We ran r2SCAN with HSE06 band edges on S incorporated on the N sublattice in Mg2NbN3 in C2/c (site 4e at 0 0.1 0.25) (remark: further charges may be stable) and found that its number of unpaired spins in charge state +1 is 0.00 and its number of unpaired spins in charge state 0 is 1.

When SrSb in P-62m is calculated with r2SCAN+rVV10, the incompressibility is 36 GPa.

We ran DFT (r2SCAN) on La8MgAl2 in Immm and found that its heat of formation is -0.1 eV/atom.

When SnSe2/PtSe2 bilayer is calculated with HSE06 with r2SCAN's spin-orbit shift, the calculated band gap of PtSe2 is 1.74 eV and the calculated band gap of SnSe2 is 1.45 eV.

We ran r2SCAN+rVV10 on C3H5CuIN3S in P2_1/c and found that its energy separation ΔE to the next valence band is 0.00 eV.

We ran r2SCAN+U on CsBa2Ti2F11 in I-4m2 and found that its average QTAIM atomic volume of Cs is 37.5 Å^3, its average QTAIM atomic volume of Ba is 23.0 Å^3, its average QTAIM atomic volume of Ti is 8.0 Å^3 and its average QTAIM atomic volume of F is 15.5 Å^3.

We ran DFT (r2SCAN) on YMg3Zn in P21/m and found that its imaginary part of the dielectric constant due to interband transitions at 0.5 eV is 98, its imaginary part of the dielectric constant due to interband transitions at 0.75 eV is 56, its imaginary part of the dielectric constant due to interband transitions at 1 eV is 36, its imaginary part of the dielectric constant due to interband transitions at 1.25 eV is 24, its imaginary part of the dielectric constant due to interband transitions at 1.5 eV is 21 and its imaginary part of the dielectric constant due to interband transitions at 2 eV is 18.

We ran DFT (r2SCAN) on Ca4CuAl3 in Pmm2 and found that its hyperbolic bandwidth is 0.00 eV and its mean ε2 over 800–2500 nm (interband only, no Drude term) is 32.

When C20H15Br2NO in P-1 is calculated with r2SCAN+rVV10, the average C Bader charge is 0.06 e, the average H Bader charge is 0.10 e, the average O Bader charge is -1.22 e, the average N Bader charge is -1.36 e and the average Br Bader charge is -0.05 e.

We ran r2SCAN+rVV10 with HSE06 band edges on Ba on In's site in BaIn2Se4 in Fddd (site 32h at 0.09 0.3 0.25) (remark: further charges may be stable) and found that its (0/-) thermodynamic transition level above the valence band edge is 1.03 eV and its (0/-) thermodynamic transition level below the conduction band edge is 1.64 eV.

We ran r2SCAN+rVV10 on amorphous C51Si31N18 at 2.903 g/cm³ (remark: a learned potential made the glass) and found that its pressure (p) is 0.2 GPa.

We ran DFT (r2SCAN) on Au10Zn6Ga in P-31m and found that its ρλ along the worst axis is 12.7 ×10⁻¹⁶ Ω m².

When Ca3YMg4 in P4/mmm is calculated with DFT (r2SCAN), the λ_dip (reflectance) is 440 nm and the reflectance R(λ_dip) is 52 %.

When the C-terminated WC(0001)/Au(001) interface is calculated with r2SCAN+rVV10, the interface separation energy is 2.70 J m-2, the adhesion energy Wad (capped at twice the metal's surface energy) is 2.70 J m-2 and the interlayer distance at the interface is 1.64 angstrom.

When Pd5Pt6Sb in Immm is calculated with DFT (r2SCAN), the imaginary part of the dielectric constant due to interband transitions at 0.5 eV is 156, the imaginary part of the dielectric constant due to interband transitions at 0.75 eV is 75, the imaginary part of the dielectric constant due to interband transitions at 1 eV is 49, the imaginary part of the dielectric constant due to interband transitions at 1.25 eV is 37, the imaginary part of the dielectric constant due to interband transitions at 1.5 eV is 31 and the imaginary part of the dielectric constant due to interband transitions at 2 eV is 21.

When LaMgIn6 in P4/mmm is calculated with DFT (r2SCAN), the imaginary part of the dielectric constant due to interband transitions at 0.5 eV is 120, the imaginary part of the dielectric constant due to interband transitions at 0.75 eV is 92, the imaginary part of the dielectric constant due to interband transitions at 1 eV is 67, the imaginary part of the dielectric constant due to interband transitions at 1.25 eV is 56, the imaginary part of the dielectric constant due to interband transitions at 1.5 eV is 37 and the imaginary part of the dielectric constant due to interband transitions at 2 eV is 18.

We ran r2SCAN+rVV10 on CsAlS2 in C2/c and found that its cell volume per atom is 28 Å^3/atom.

We ran DFT (r2SCAN) on Pd15Cu4In in P4/mmm and found that its imaginary part of the dielectric constant due to interband transitions at 0.5 eV is 101, its imaginary part of the dielectric constant due to interband transitions at 0.75 eV is 44, its imaginary part of the dielectric constant due to interband transitions at 1 eV is 33, its imaginary part of the dielectric constant due to interband transitions at 1.25 eV is 27, its imaginary part of the dielectric constant due to interband transitions at 1.5 eV is 23 and its imaginary part of the dielectric constant due to interband transitions at 2 eV is 18.

When Au on Si's site next to interstitial Li in diamond cubic Si in Fd-3m is calculated with hybrid DFT (HSE06), the (+/0) thermodynamic transition level above the valence band edge is 0.26 eV, the (+/0) thermodynamic transition level below the conduction band edge is 0.88 eV, the (0/-) thermodynamic transition level above the valence band edge is 0.73 eV, the (0/-) thermodynamic transition level below the conduction band edge is 0.42 eV, the (-/2-) thermodynamic transition level above the valence band edge is 1.11 eV and the (-/2-) thermodynamic transition level below the conduction band edge is 0.03 eV.

We ran DFT (r2SCAN) on CaMg6Ag6 in Immm and found that its imaginary part of the dielectric constant due to interband transitions at 3 eV is 3.7 and its imaginary part of the dielectric constant due to interband transitions at 5 eV is 3.1.

When PtNiCu3Al5 in P4mm is calculated with DFT-PBEsol, the heat of formation is -0.5 eV/atom.

We ran DFT-PBEsol on the InAl2As3 (100) surface in Cmc2_1 (12.3 Å film) and found that its surface energy per unit area is 0.7 J m-2.

We ran PBEsol+DMFT at 600 K with no U on the anions and a fixed double counting on MnP-type FeAs in Pnma (double counting: fixed, bands: pbesol, kelvin: 600) and found that its DMFT magnetic-ion character of the band-edge states (lesser of the two edge values, 0 if there is no gap or a broad band defines it) is 0.00 %.

When BaPdZnAs2 in I-4m2 is calculated with HISS+SOC, the electronic DOS in a window of about ±0.2 eV centered on the Fermi energy is 0.430 states/eV per atom.

We ran r2SCAN+U shifted to the HSE06 gap on KBaMnO4 in Pnma and found that its index of refraction for a-polarized light (589 nm) is 1.95, its refractive index along the b axis at 589 nm is 1.96 and its c-axis refractive index at 589 nm is 1.94.

We ran DFT (r2SCAN) on Y8GaAs3Se4 in R-3m and found that its λ_dip (reflectance) is 600 nm and its reflectance R(λ_dip) is 23 %.

We ran RPA+ on r2SCAN's orbitals on Co migration by the interstitial mechanism in Ga2O3 (β-phase, charge +1, unpaired electrons: 2) (remark: this method missed its lab check) and found that its migration energy barrier in the [0 1 0] direction is 0.09 eV.

We ran DFT (r2SCAN) on YMg11Pt in C2/m and found that its number of interstitial electrons per formula unit is 4.14.

We ran r2SCAN+rVV10 on Ru2P2S in P2_1 and found that its largest site-resolved magnetic moment is 0.28 μB, its magnetization is 0.00 T and its magnitude of the spin polarization at the Fermi level is 0.00 %.

When BaGeO3 in P212121 is calculated with DFT (r2SCAN), the electron Fröhlich parameter αe is 2.98, the Eb (electron polaron) is 127 meV, the polaron mass for electrons is 0.79 m₀, the Frohlich coupling strength for holes is 11.2 and the average LO phonon energy is 41 meV.

When the interface between a-AlLaO3 and Si(001) is calculated with r2SCAN with hybrid band edges (remark: a learned potential made the glass; this method failed its lab check), the valence-edge offset (barrier for holes from Si into AlLaO3) is 2.94 eV and the internal photoemission barrier is 3.06 eV. In experiments on the interface of Si with LaAlO3 (amorphous), the valence band offset is 3.2 eV (Si's edge is the higher).

We ran DFT (r2SCAN) on a neutral O-site vacancy in LiSr3IrO6 in C2/c (site 8f at 0.13 0.41 0.91, O-rich) and found that its E_f (unrelaxed) is 4.51 eV and its net magnetic moment change Δμ is 0.0 μB.